Compound & Space group & Functional & Remark & Result \\
\hline
VMoGe4 & Cmmm, #65 & DFT (r2SCAN) & - & cell volume (Z = 2) 177.4 Å³ \\
UAu2Sn & I4/mmm, #139 & DFT (r2SCAN) & - & unit cell volume (Z = 2) 177.7 Å³ \\
ScRhPdCd & F-43m, #216 & DFT (PBEsol) & - & volume of the unit cell 261.7 Å³; number of atoms in the cell 16 \\
In3PbBi & P21/m, #11 & mBEEF & - & unit cell volume 287.3 Å³; number of formula units Z 2 \\
Hf2Ru6B & Fm-3m, #225 & WC & - & unit cell volume 509.0 Å³; number of atoms in the cell 36; volume per atom 14.14 Å³ \\
InGaSTe & Pmn21, #31 & PET-MAD-S 1.6 (machine-learned potential) & doubtful: it relaxed to a cell whose proportions differ from the given one's by over 8% & unit-cell volume 230.8 Å³; number of formula units Z 2 \\
Rb2Ga2As2O & C2/m, #12 & r2SCAN+rVV10 & - & unit-cell volume (Z = 2) 334.0 Å³; volume per atom 23.86 Å³ \\
Ag2HgSnSTe3 & Cc, #9 & DFT (r2SCAN) & - & cell volume V 1007 Å³; number of formula units Z 4 \\